r2SCAN meta-GGA predicts that tetragonal TaMoPt2 (#139) has a Re εr at 633 nm wavelength of 0.00 and an imaginary permittivity ε″ at 633 nm of 34.
r2SCAN+U predicts that tetragonal Ti3OsReO10 (#113) has a density of 7.03 g/cm³ and an electronic DOS g(EF) of 0.06 per eV per atom.
r2SCAN meta-GGA gives the orthorhombic Ti8ON3(112) surface (#65) a vacuum work function of 3.09 eV.
As measured, Cs2Li2B2P4O15 (triclinic) has a density of 3.223 g/cm³ (single crystal, X-ray density). r2SCAN meta-GGA gives triclinic Cs2Li2B2P4O15 (#2) a hull distance of 0.0 meV/atom, a cohesive energy per atom of 5.45 eV/atom and a density of 3.21 g/cm³.
HSE06+SOC predicts that conduction-band electrons in trigonal SrZrTeO6 (#163) has a Seebeck coefficient S at T = 900 K and doping concentration 1e+18 cm⁻³ of -661 μV/K, a Seebeck coefficient S at T = 900 K and doping concentration 1e+19 cm⁻³ of -463 μV/K, a Seebeck coefficient S at T = 900 K and doping concentration 1e+20 cm⁻³ of -270 μV/K and a Seebeck coefficient S at T = 900 K and doping concentration 1e+21 cm⁻³ of -94 μV/K.
r2SCAN+U gives orthorhombic K2CrOF5 (#63) a K root mean square displacement (1D RMSD) at 298 K of 0.156 Å, a Cr root mean square displacement (1D RMSD) at 298 K of 0.131 Å, an O root mean square displacement (1D RMSD) at 298 K of 0.191 Å and a F root mean square displacement (1D RMSD) at 298 K of 0.172 Å.
r2SCAN+rVV10 predicts that monoclinic TaC10N2H10Cl4 (#12) has an E_coh (SOC) of 4.90 eV/atom.
r2SCAN+rVV10 with HSE06 band edges gives S_Se in monoclinic Mg3Se2S (#9) (4a position (0.38, 0.25, 0.63), optimal growth conditions for forming this defect) a formation energy (EF = Eg/2) of 0.10 eV.